Computed values

Formula  Symmetry  Functional  Result
SrTaO3  Imma  DFT-r2SCAN  resistivity times mean free path along worst axis 14.7 ×10⁻¹⁶ Ω m²
B4Co5La2  C2/m  DFT-r2SCAN  resistivity times mean free path along worst axis 25.7 ×10⁻¹⁶ Ω m²; spin polarisation of current 18 %
BiLa3NTe  P2_1/m  r²SCAN+rVV10  resistivity times mean free path along worst axis 53.2 ×10⁻¹⁶ Ω m²
LiEuUF8  I-4  r²SCAN+U  resistivity times mean free path along worst axis 321 ×10⁻¹⁶ Ω m²; spin polarisation of current 100 %
AuMgPt  Cm  DFT-r2SCAN  resistivity times mean free path along worst axis 19.1 ×10⁻¹⁶ Ω m²
As2LaRh2  P4/nmm  DFT-r2SCAN  resistivity times mean free path along worst axis 49.1 ×10⁻¹⁶ Ω m²
B2Ir5MnSc2  P4/mbm  DFT-r2SCAN  resistivity times mean free path along worst axis 60.0 ×10⁻¹⁶ Ω m²
AuGe4Rh3Y2  P-4m2  DFT-r2SCAN  resistivity times mean free path along worst axis 43.4 ×10⁻¹⁶ Ω m²; spin polarisation of current 7 %
Al3C3Hf4Ti2  C2/c  DFT-r2SCAN  resistivity times mean free path along worst axis 63.1 ×10⁻¹⁶ Ω m²
LaFeSn3  I4mm  DFT-r2SCAN  resistivity times mean free path along worst axis 26.0 ×10⁻¹⁶ Ω m²; spin polarisation of current 39 %
Sc4Rh2In5  P2/m  DFT-r2SCAN  resistivity times mean free path along worst axis 29.5 ×10⁻¹⁶ Ω m²
LuB2C  Pbam  DFT-r2SCAN  resistivity times mean free path along worst axis 28.9 ×10⁻¹⁶ Ω m²